L10 PtCo (P4/mmm), +2.25% shear strain between [100] and [001] by PBEsol+DMFT -> maximum PM-phase persistent d-shell moment 1.410 μB, largest instantaneous d-shell moment m$_{inst}$ 1.849 μB, quasiparticle mass enhancement 3.281
Li2RuO3 (C2/m) by PBEsol+DMFT -> maximum PM-phase persistent d-shell moment 0.830 μB, largest instantaneous d-shell moment m$_{inst}$ 1.731 μB, quasiparticle mass enhancement 1.889
Co2Ni2InSb (P-6m2) by PBEsol+DMFT (remark: not the ground state) -> maximum PM-phase persistent d-shell moment 0.700 μB, largest instantaneous d-shell moment m$_{inst}$ 1.527 μB
WMnCu$_6$Se$_8$ (P$\bar{4}$m2), neutral selenium on the copper site (site 2 of 3), 32-atom cell by PBEsol+DMFT -> maximum PM-phase persistent d-shell moment 4.192 μB, largest instantaneous d-shell moment m$_{inst}$ 4.305 μB
Ba2IrCuO6 (I4/m) by PBEsol+DMFT -> maximum PM-phase persistent d-shell moment 0.843 μB, largest instantaneous d-shell moment m$_{inst}$ 0.960 μB
Ga$_2$Mn$_2$LaC (P4/mmm) by PBEsol+DMFT -> maximum PM-phase persistent d-shell moment 1.771 μB, largest instantaneous d-shell moment m$_{inst}$ 2.578 μB, quasiparticle mass enhancement 3.811
Ti$_2$RuO$_6$ (P312), +1.5% biaxial strain in the (0001) plane, other dimensions held by PBEsol+DMFT -> maximum PM-phase persistent d-shell moment 1.616 μB, largest instantaneous d-shell moment m$_{inst}$ 2.035 μB
beta-RbCrCl3 (C2/m) by PBEsol+DMFT (remark: not the ground state) -> maximum PM-phase persistent d-shell moment 3.945 μB, largest instantaneous d-shell moment m$_{inst}$ 3.997 μB
GaCu$_2$AuS$_4$ (Fmm2) by PBEsol+DMFT -> maximum PM-phase persistent d-shell moment 0.019 μB, largest instantaneous d-shell moment m$_{inst}$ 0.419 μB, quasiparticle mass enhancement 1.007
Hf3TiC2Ge2 (P3m1) by PBEsol+DMFT -> maximum PM-phase persistent d-shell moment 0.081 μB, largest instantaneous d-shell moment m$_{inst}$ 1.554 μB
In2MnCdF6 (Fm-3m) by PBEsol+DMFT (remark: not the ground state) -> maximum PM-phase persistent d-shell moment 4.900 μB, largest instantaneous d-shell moment m$_{inst}$ 4.910 μB
sodium manganese silicate (Na$_2$MnSiO$_4$) (Pc) by PBEsol+DMFT -> maximum PM-phase persistent d-shell moment 4.831 μB, largest instantaneous d-shell moment m$_{inst}$ 4.848 μB
TiVCN (R3m) by PBEsol+DMFT -> maximum PM-phase persistent d-shell moment 0.201 μB, largest instantaneous d-shell moment m$_{inst}$ 1.758 μB, quasiparticle mass enhancement 1.257
FeIr3 (Pm-3m), Mo substituting for Fe, 25% Mo by PBEsol+DMFT -> maximum PM-phase persistent d-shell moment 1.398 μB, largest instantaneous d-shell moment m$_{inst}$ 2.228 μB
TiSc$_2$O (P6$_3$/mmc), on the lattice of Sc2ZrO by PBEsol+DMFT -> maximum PM-phase persistent d-shell moment 0.304 μB, largest instantaneous d-shell moment m$_{inst}$ 1.712 μB, quasiparticle mass enhancement 1.129
(110) Al$_5$Co$_4$Fe surface (P4/mmm), 6.0 Å film by PBEsol+DMFT -> maximum PM-phase persistent d-shell moment 1.583 μB, largest instantaneous d-shell moment m$_{inst}$ 2.150 μB, quasiparticle mass enhancement 3.055
AgNiCo$_2$ (I4/mmm) by PBEsol+DMFT -> maximum PM-phase persistent d-shell moment 1.454 μB, largest instantaneous d-shell moment m$_{inst}$ 1.798 μB, quasiparticle mass enhancement 5.614
MnLiNaBr$_2$Cl$_2$ (Pm) by PBEsol+DMFT -> maximum PM-phase persistent d-shell moment 4.875 μB, largest instantaneous d-shell moment m$_{inst}$ 4.887 μB
Al$_6$NiCo$_5$ (Cmmm) by PBEsol+DMFT -> maximum PM-phase persistent d-shell moment 0.228 μB, largest instantaneous d-shell moment m$_{inst}$ 1.323 μB, quasiparticle mass enhancement 1.436
ZrTiCN (R3m), -2.4% uniaxial strain along [1-100] by PBEsol+DMFT -> maximum PM-phase persistent d-shell moment 0.070 μB, largest instantaneous d-shell moment m$_{inst}$ 1.470 μB, quasiparticle mass enhancement 1.075
SnCo$_2$Ti (P4/mmm), +1% biaxial strain in the (001) plane, other dimensions held by PBEsol+DMFT -> maximum PM-phase persistent d-shell moment 0.478 μB, largest instantaneous d-shell moment m$_{inst}$ 1.604 μB, quasiparticle mass enhancement 1.790
ordered NbSe$_{1.5}$Te$_{0.5}$ (P$\bar{6}$m2) by PBEsol+DMFT -> maximum PM-phase persistent d-shell moment 0.302 μB, largest instantaneous d-shell moment m$_{inst}$ 1.754 μB, quasiparticle mass enhancement 1.186
Pt$_8$Mn (I4/mmm), neutral vacancy on the platinum sublattice (next to 1 Mn and 11 Pt), 27-atom cell by PBEsol+DMFT -> maximum PM-phase persistent d-shell moment 4.023 μB, largest instantaneous d-shell moment m$_{inst}$ 4.120 μB
TiSi$_2$C$_3$ (I$\bar{4}$m2) by PBEsol+DMFT -> maximum PM-phase persistent d-shell moment 0.048 μB, largest instantaneous d-shell moment m$_{inst}$ 1.441 μB
MoNbTi$_2$Se$_8$ (Cm) by PBEsol+DMFT -> maximum PM-phase persistent d-shell moment 0.402 μB, largest instantaneous d-shell moment m$_{inst}$ 1.833 μB, quasiparticle mass enhancement 1.236
tetragonal Heusler Rh$_2$FeSb by PBEsol+DMFT -> maximum PM-phase persistent d-shell moment 2.637 μB, largest instantaneous d-shell moment m$_{inst}$ 2.808 μB
molybdenum ditelluride (MoTe$_2$) (P$\bar{6}$m2) by PBEsol+DMFT -> maximum PM-phase persistent d-shell moment 0.000 μB, largest instantaneous d-shell moment m$_{inst}$ 1.787 μB
Mn2Ge (I4/mmm), Fe substituting for Mn (12-fold site), 25% Fe by PBEsol+DMFT -> maximum PM-phase persistent d-shell moment 2.317 μB, largest instantaneous d-shell moment m$_{inst}$ 2.856 μB
CrAu2 (Fmmm) by PBEsol+DMFT -> maximum PM-phase persistent d-shell moment 4.381 μB, largest instantaneous d-shell moment m$_{inst}$ 4.458 μB
NbMo2Se4Te2 (P-6m2), +0.8% uniaxial strain along [11-20] by PBEsol+DMFT -> maximum PM-phase persistent d-shell moment 0.281 μB, largest instantaneous d-shell moment m$_{inst}$ 1.769 μB, quasiparticle mass enhancement 1.125
TaNbSn2S4Se4 (P-1) by PBEsol+DMFT -> maximum PM-phase persistent d-shell moment 0.289 μB, largest instantaneous d-shell moment m$_{inst}$ 1.690 μB, quasiparticle mass enhancement 1.107
Pd$_5$AgV$_2$ (I4/mmm) by PBEsol+DMFT (remark: not the ground state) -> maximum PM-phase persistent d-shell moment 2.248 μB, largest instantaneous d-shell moment m$_{inst}$ 2.717 μB